DFT results

Within r2SCAN with HSE06 band edges, Zr_i in NZP-type SrZr4(PO4)6 (remark: further charges may be stable) is found to have a transition level above valence band (+4/+3) of 2.57 eV, a transition level below conduction band (+4/+3) of 3.84 eV, a transition level above valence band (+3/+2) of 3.57 eV, a transition level below conduction band (+3/+2) of 2.85 eV, a transition level above valence band (+2/+1) of 5.11 eV and a transition level below conduction band (+2/+1) of 1.31 eV.

Within r2SCAN+rVV10, a (1 1 0)-oriented surface of ZnMn2Te4 in Fd-3m (a half-occupied layer of Te termination above ZnMnTe2) is found to have a work function of 5.12 eV.

LaScCu10 in Pmmm was studied in r2SCAN, where its unscreened plasma energy of free electrons equals 4.75 eV, its least unscreened plasma energy over polarisations equals 3.66 eV, its lowest plasmon equals 8.44 eV, its plasmonic quality −ε1/ε2 at 633 nm equals 0.46, its sunlight absorbed by an opaque piece equals 32 % and its daylight through a 10 nm film equals 36 %.

In2PAs in R-3m was studied in TASK, where its electron effective mass equals 0.07 electron masses.

V12MoGe3 in Pmmm was studied in r2SCAN, where its reflectance (450 nm) equals 59 %, its reflectance (550 nm) equals 60 %, its reflectance (633 nm) equals 61 % and its reflectance (650 nm) equals 62 %.

Within r2SCAN+rVV10, PtCr2O8 in C2/m is found to have a mean Bader charge (Pt) of 1.87 e, a mean Bader charge (Cr) of 2.18 e and a mean Bader charge (O) of -0.78 e.

Cu_i in BN in F-43m was studied in HSE06, where its zero phonon line (hole capture at charge 0) equals 4.50 eV, its relaxation energy (hole capture at charge 0) equals 1.18 eV, its mean phonon energy (hole capture at charge 0) equals 99 meV, its classical barrier to nonradiative capture (hole capture at charge 0) equals 2.32 eV, its emission peak if radiative (hole capture at charge 0) equals 3.32 eV and its emission width at 300 K (hole capture at charge 0) equals 0.82 eV.

HfTaSn in I4/mmm was studied in r2SCAN, where its absorption of a small sphere in water (400 to 700 nm) equals 15 μm²/μm³ and its absorption of a small sphere in water (700 to 1350 nm) equals 5.4 μm²/μm³.

Within r2SCAN + spin-orbit coupling, mobile holes (h⁺) in SrBi2O6 in P6_3/mcm is found to have a highest power factor over relaxation time (300 K) of 13 ×10¹⁰ W/(m K² s) and a highest power factor over relaxation time (900 K) of 34 ×10¹⁰ W/(m K² s).

AlPS4 in P-42c was studied in r2SCAN and r2SCAN+rVV10, where its electronic permittivity equals 4.14, its ionic permittivity equals 1.31, its refractive index equals 2.04, its birefringence equals 0.040, its reflectance below the gap equals 0.116 and its electronic polarisability equals 17.7 Å³ per formula unit.

K3TeCl in P2_1/m was studied in r2SCAN+rVV10, where its nearest neighbours (K–Cl) equals 3.04 Å and its nearest neighbours (K–Te) equals 3.40 Å.

Within RPA@r2SCAN, LiScIrAs in F-43m is found to have a formation energy of -0.77 eV per atom.

MgFe2Mo2O8Cl2 in C2/m was studied in r2SCAN, where its theoretical band gap equals 0.64 eV.

α-Na2UO4 was studied in r2SCAN, where its electronic permittivity equals 3.58, its ionic permittivity equals 6.74, its refractive index equals 1.89, its birefringence equals 0.471, its reflectance below the gap equals 0.095 and its electronic polarisability equals 10.7 Å³ per formula unit.

Within r2SCAN, Ca3Mg4Pd4 in Immm is found to have a formation energy of -0.57 eV per atom.

Within r2SCAN, Fr2NaCrH6 in P-3m1 is found to have an energy above hull of 0.0 meV/atom, a density of 4.32 g/cm³ and a formation energy with spin-orbit coupling of -0.263 eV/atom.

Within optB86b-vdW, neutral V_Ti in ordered Zr0.75Ti0.25As in P3m1 (32-atom supercell, referenced to the pure elements) (remark: doubtful: it includes the strain energy of another functional's geometry) is found to have a formation energy of 2.42 eV.

amorphous ITO (In:Sn = 91:9) was studied in r2SCAN+rVV10 (remark: a learned potential made the glass; this method failed its lab check; its conductivities tend to be low), where its Allen-Feldman thermal conductivity (100 K) equals 0.461 W/(m K), its Allen-Feldman thermal conductivity (150 K) equals 0.607 W/(m K), its Allen-Feldman thermal conductivity (200 K) equals 0.707 W/(m K), its Allen-Feldman thermal conductivity (250 K) equals 0.775 W/(m K), its Allen-Feldman thermal conductivity (400 K) equals 0.877 W/(m K) and its Allen-Feldman thermal conductivity (500 K) equals 0.906 W/(m K).

The XPS Mg 2p signal of Ag2MgSnS4 in I-4 (reference: magnesium, in space group 194) was studied in r2SCAN, where its binding energy from the valence band top equals 49.74 eV, its binding energy shift equals 0.24 eV, its initial state part of the shift equals -1.09 eV and its screening part of the shift equals 1.33 eV.

Cu6SbAsS8 in P-42m was studied in r2SCAN, where its volume equals 18.8 Å³ per atom.

Within PBEsol, BaCu2Si in Pmmn is found to have a density of states within about 0.4 eV of the Fermi level of 0.453 states/eV per atom.

Y2AuSn in Amm2 was studied in r2SCAN, where its mean interband ε2 from 800 to 2500 nm equals 21.

Within r2SCAN+rVV10, CsK2OI in P4/mmm is found to have an energy above hull of 55 meV/atom, a cohesive energy of 2.79 eV/atom, a density of 3.58 g/cm³ and a formation energy with spin-orbit coupling of -1.402 eV/atom.

SmCuSn in P6_3mc was studied in r2SCAN, where its superconducting temperature at other mu star without 4f moments (0.10) equals 0.00 K and its superconducting temperature at other mu star without 4f moments (0.16) equals 0.00 K.

Rb3NpF7 in Cm was studied in r2SCAN, where its sizes of spin moments (with spin-orbit coupling, Np) equals 2.47 μB.

Ta2CrFe3 in R-3m was studied in r2SCAN, where its volume equals 13.4 Å³ per atom.

HfPdNiAl in P-6m2 was studied in PBEsol, where its elastic constant C33 equals 273.4 GPa, its elastic constant C44 equals 59.13 GPa, its Poisson's ratio (Hill average) equals 0.332, its longitudinal speed of sound in a polycrystal equals 5.021 km/s, its transverse speed of sound in a polycrystal equals 2.516 km/s and its elastic Debye temperature equals 338.1 K.

CrP2S6 in R3 (temp. 300 K) was studied in r2SCAN+rVV10 (remark: metallic, and in good metals electrons carry most of the heat; the lattice part leaves out scattering by electrons, so may be too high), where its lattice thermal conductivity (a) equals 11 W/(m K), its lattice thermal conductivity (b) equals 11 W/(m K) and its lattice thermal conductivity (c) equals 2.0 W/(m K).

Within r2SCAN, Sc6NiP2 in P-62m is found to have a reflectance (450 nm) of 41 %, a reflectance (550 nm) of 38 %, a reflectance (633 nm) of 45 % and a reflectance (650 nm) of 46 %.

Within r2SCAN + spin-orbit coupling, electrons as charge carriers in Sb2O(SO4)(TeO3) in P-1 is found to have a Seebeck coefficient at 300 K (doping 1e+18 per cm³) of -656 μV/K, a Seebeck coefficient at 300 K (doping 1e+19 per cm³) of -458 μV/K, a Seebeck coefficient at 300 K (doping 1e+20 per cm³) of -264 μV/K and a Seebeck coefficient at 300 K (doping 1e+21 per cm³) of -87 μV/K.

Ta3Ni20B6 in Fm-3m was studied in r2SCAN, where its mean Bader basin volume (Ta) equals 12.5 Å³, its mean Bader basin volume (Ni) equals 10.4 Å³ and its mean Bader basin volume (B) equals 7.2 Å³.

ordered Ta0.5Nb0.5As0.5P0.5 in Pmm2 (-2% (001) biaxial strain) was studied in r2SCAN, where its lowest optical phonon at the zone centre (negative if imaginary) equals 69.74 cm⁻¹.